hybrid DFT (HSE06) predicts that an O monovacancy in Nb2Li8O9 (P-1) (atomic position 2i: 0.42, 0.36, 0.06) (remark: further charges may be stable) has a transition level above valence band (+2/+1) of 3.82 eV, a transition level below conduction band (+2/+1) of 1.12 eV, a transition level above valence band (+1/0) of 4.25 eV and a transition level below conduction band (+1/0) of 0.69 eV.
SCAN0 predicts that AlGa3AsSb3 (Pmm2) ((100) plane strained biaxially by +2.4%) (remark: doubtful) has a calculated smallest direct gap of 1.152 eV.
r²SCAN+U gives MnV(P2O7)2 (P1) (remark: without LO-TO splitting) a top optical phonon of 1252 cm⁻¹.
r²SCAN+U+rVV10 gives MoAg3Br2Cl6 (C2/m) a resistivity times mean free path along worst axis of 391 ×10⁻¹⁶ Ω m² and a spin polarisation of current of 45 %.
r²SCAN+rVV10 predicts that AuYCaTe3 (C2/m) has a field gradient Vzz (Ca) of -1.49 ×10²¹ V/m², a field gradient's asymmetry (Ca) of 0.57, a quadrupole coupling size (Ca) of 1.47 MHz, a highest NQR line (Ca) of 0.305 MHz, a field gradient Vzz (Y) of 2.41 ×10²¹ V/m² and a field gradient's asymmetry (Y) of 0.09.
DFT (r2SCAN) predicts that RuRhAlGe (F-43m) has an energy of formation of -0.63 eV per atom.
r²SCAN+rVV10 gives Al2B2N3As (P3m1) a volume of 13.1 Å³ per atom.
r²SCAN+rVV10 gives ThLaSb2Te2(001) (P4/nmm) a surface energy of 0.47 J/m².
DFT (r2SCAN) gives Pt3Al on a SiO2 substrate (remark: a learned potential made the glass) an effective work function of 4.84 eV, a work function of the parted electrode of 5.13 eV and a unrelaxed work of separation of 0.465 J/m².
DFT (r2SCAN) predicts that CsK7Si8 (Pa-3) has an energy of formation of -0.11 eV per atom.
r²SCAN+rVV10 with HSE06 band edges gives a Mo0.75W0.25Se2/ZrSSe van der Waals heterostructure an electron barrier from the lower sheet into the upper of 1.14 eV.
Boltzmann equation in r²SCAN+U gives Cu2O3 (R-3c) a mean width of the phonons, as a share of their frequency, in r2SCAN+U at 300 K of 0.8 %.
DFT (r2SCAN) gives GaAgCs2F6 (Fm-3m) a mean electron mass of 0.48 electron masses.
hybrid DFT (HSE06) gives PtCo2FeN (P4/mmm) (P = 6 GPa) a density of states within about 0.2 eV of the Fermi level of 0.221 states/eV per atom, a spin polarisation near the Fermi level of -58.27 % and a largest spin moment on one atom of 3.240 μB.
DFT (r2SCAN) gives BaPdIn (Pbcm) an absorption of a small sphere in water (400 to 700 nm) of 24 μm²/μm³ and an absorption of a small sphere in water (700 to 1350 nm) of 4.5 μm²/μm³.
DFT (r2SCAN) gives amorphous Sn62In38 oxide (remark: a learned potential made the glass) a static dielectric constant of 16.720.
r²SCAN+rVV10 predicts that Ba2SrYS4 (P2/m) has a bulk modulus of 60 GPa.
DFT (r2SCAN) predicts that NiPt2Zn (Cmmm) has a resistivity times mean free path along worst axis of 9.65 ×10⁻¹⁶ Ω m² and a spin polarisation of current of 19 %.
DFT (r2SCAN) predicts that Al2Ni8Sb (C2/m) has a mean Bader charge (Ni) of -0.53 e, a mean Bader charge (Al) of 1.96 e and a mean Bader charge (Sb) of 0.29 e.
r²SCAN+rVV10 gives UTlTe2Br (P2_1/m) a hole mass (along b) of 0.40 m_e and a hole mass (along c) of 2.7 m_e.
r²SCAN+SOC gives holes in Cs2PbO3 (Cmcm) (remark: The holes are so heavy that they may hop rather than move in bands, which the calculation assumes) a highest power factor over relaxation time (300 K) of 7.5 ×10¹⁰ W/(m K² s), a highest power factor over relaxation time (600 K) of 9.6 ×10¹⁰ W/(m K² s) and a highest power factor over relaxation time (900 K) of 10 ×10¹⁰ W/(m K² s).
rev-vdW-DF2 gives Ga3NPAs (P3m1) (at 15 GPa) a density of states within about 0.2 eV of the Fermi level of 0.083 states/eV per atom.
hybrid DFT (HSE06) predicts that Li(NH3)At (P21) has a calculated least direct gap of 4.21 eV, a calculated band gap with spin-orbit coupling of 3.35 eV and a calculated least direct gap with spin-orbit coupling of 3.35 eV.
DFT (r2SCAN) gives AlIn2PdIr2Zr3 (Amm2) a states at Fermi level with spin-orbit coupling of 0.28 per eV per atom.
r²SCAN+U predicts that CoSb2O4 (P4_2/m) (at a temperature of 300 K) has a median free path (heat carriers) of 16 nm, a median speed (heat carriers) of 1.9 km/s and a median lifetime (heat carriers) of 8.3 ps.
r²SCAN with HSE06's shift predicts that As30Te9Se61 glass (at.%) (remark: a learned potential made the glass; this method failed a lab check: Tauc gap, between like materials) has a calculated Tauc gap of 1.386 eV.
HSE06+SOC predicts that p-type transport in Ga2Ag2GeO6 (C2/m) has a Seebeck coefficient at 600 K (doping 1e+18 per cm³) of 710 μV/K, a Seebeck coefficient at 600 K (doping 1e+19 per cm³) of 512 μV/K, a Seebeck coefficient at 600 K (doping 1e+20 per cm³) of 314 μV/K and a Seebeck coefficient at 600 K (doping 1e+21 per cm³) of 123 μV/K.
hybrid DFT (HSE06) predicts that F on S's site in AsS2 (P21) (site 2a at 0.32 0.51 0.44) has a transition level above valence band (+1/-1) of 1.33 eV and a transition level below conduction band (+1/-1) of 0.72 eV.
DFT (r2SCAN) predicts that Mg2K2TeO6 (C2/m) has an energy above hull of 0.0 meV/atom, a cohesive energy of 4.33 eV/atom, a density of 3.83 g/cm³ and a formation energy with spin-orbit coupling of -2.098 eV/atom.
hybrid DFT (HSE06) predicts that Ba2GeP2 (P2_1/c) has a calculated least direct gap of 1.18 eV and a calculated band gap with spin-orbit coupling of 0.94 eV.
DFT (r2SCAN) gives AlInTi4 (C2/m) a resistivity times mean free path along worst axis of 38.3 ×10⁻¹⁶ Ω m².
DFT (r2SCAN) predicts that Mg2AlSbN4 (Pmn21) has a bulk modulus of 147 GPa.